Calculated properties

r²SCAN+rVV10 predicts that Ba$_2$NpSbS$_6$ (space group P4/mmm) has a cell volume V of 271.2 Å³ and a number of formula units Z of 1.

MACE-MPA-0 (machine-learned potential) predicts that Mg2ZnGe2O7 (space group P-421m) has a cell volume V (Z = 2) of 309.0 Å³.

MACE-MPA-0 (machine-learned potential) predicts that Y$_3$Lu$_3$Ta$_2$O$_{14}$ (space group C2) has a cell volume V (Z = 2) of 584.6 Å³ and a volume per atom of 13.29 Å³.

EAM (force field) gives Ti$_3$MoAl$_2$ (space group P-3m1) a cell volume V of 106.1 Å³ and a number of atoms in the cell of 6.

PET-OMat-S (machine-learned potential) predicts that Cd4TeSe3 (space group P-43m) has a cell volume V of 251.7 Å³, a number of formula units Z of 1 and a volume per atom of 31.46 Å³.

DFT-PBE predicts that GeSiO$_4$ (space group P2$_1$2$_1$2) has a cell volume V of 104.3 Å³ and a number of atoms in the cell of 12.

DFT (r2SCAN) predicts that Na$_2$Tl (space group P-3m1) has a cell volume V of 94.02 Å³ and a number of formula units Z of 1.

SevenNet-0 (machine-learned potential) gives CaSrNb$_2$O$_6$ (space group P4/mmm) a cell volume V of 134.7 Å³ and a number of formula units Z of 1.

DFT-PBEsol predicts that ThCoGe$_2$ (space group Cmcm) has a cell volume V (Z = 4) of 288.0 Å³ and a volume per atom of 18.00 Å³.

r²SCANh gives TlBiO$_4$ (space group Cmmm) (remark: doubtful: the cells may differ in a second way, such as a distortion that only some of them made, so their differences needn't come from the stated change) a cell volume V of 168.8 Å³ and a number of atoms in the cell of 12.

WC predicts that LaCuNiGe2 (space group I-4m2) has a cell volume V (Z = 2) of 173.4 Å³.

DFT (r2SCAN) predicts that FeV2S4 (space group C2/m) has a cell volume V of 233.0 Å³, a number of formula units Z of 2 and a volume per atom of 16.64 Å³.

DFT-PBEsol predicts that rocksalt HfC (space group Fm-3m) has a cell volume V (8 atoms) of 97.67 Å³.

hybrid DFT (HSE06) gives RuCo$_3$Al$_4$ (space group P4/mmm) a cell volume V (Z = 1) of 93.47 Å³.

DFT-PBE gives Cd$_3$Hg$_3$SeS$_2$Te$_3$ (space group Cm) a cell volume V of 776.8 Å³, a number of formula units Z of 2 and a volume per atom of 32.37 Å³.

PBE+D3 predicts that NaH3Se2O6 (space group P21/c) has a cell volume V (Z = 2) of 285.1 Å³.

DFT-PBE predicts that In$_3$NPAs (space group P3m1) has a cell volume V (6 atoms) of 142.3 Å³.

r²SCAN+rVV10 gives Tl$_3$TaS$_2$ (space group P-6m2) a cell volume V (12 atoms) of 288.4 Å³.

HISS predicts that CsKPdCl$_4$ (space group Pmmm) has a cell volume V of 236.7 Å³, a number of formula units Z of 1 and a volume per atom of 33.82 Å³.

DFT (r2SCAN) predicts that Mo$_2$Cu$_3$Ni$_3$ (space group P-6m2) has a cell volume V (8 atoms) of 97.11 Å³.

r²SCAN+rVV10 predicts that SnAsS3 (space group C2/m) has a cell volume V (Z = 4) of 487.3 Å³ and a volume per atom of 24.37 Å³.

DFT (r2SCAN) gives TiAgAu (space group I4mm) a cell volume V of 101.3 Å³, a number of formula units Z of 2 and a volume per atom of 16.88 Å³.

DFT (LDA) predicts that VSn (space group P6/mmm) has a cell volume V of 112.7 Å³ and a number of formula units Z of 3.

r²SCAN+U+rVV10 gives LaVF$_7$ (space group P-1) a cell volume V of 237.2 Å³, a number of atoms in the cell of 18 and a volume per atom of 13.18 Å³.

PET-OMat-S (machine-learned potential) gives Nb$_4$SbAsBi$_2$ (space group Pc) a cell volume V of 346.1 Å³, a number of atoms in the cell of 16 and a volume per atom of 21.63 Å³.

DFT (r2SCAN) predicts that Mg$_3$TiAu$_{12}$ (space group P4/mmm) has a cell volume V (Z = 1) of 277.6 Å³.

DFT-PBEsol predicts that CdZnTe$_2$ (space group P3m1) has a cell volume V of 123.0 Å³, a number of formula units Z of 1 and a volume per atom of 30.75 Å³.

r²SCAN+D3(BJ) predicts that AtCl3 (space group Cmc21) (remark: doubtful: it relaxed to a cell whose proportions differ from the given one's by over 8%) has a cell volume V of 506.3 Å³ and a number of formula units Z of 4.

DFT-PBEsol gives VCo3Pd2 (space group C2/m) (remark: doubtful) a cell volume V (12 atoms) of 145.2 Å³ and a volume per atom of 12.10 Å³.

hybrid DFT (HSE06) gives La$_2$PdCuAl$_4$ (space group Amm2) a cell volume V (16 atoms) of 336.6 Å³.

DFT (r2SCAN) predicts that ZnBeTe2 (space group P-4m2) has a cell volume V (Z = 1) of 102.1 Å³.

DFT (r2SCAN) predicts that Th$_2$Te$_5$Se (space group Pmmn) has a cell volume V of 587.7 Å³ and a number of formula units Z of 2.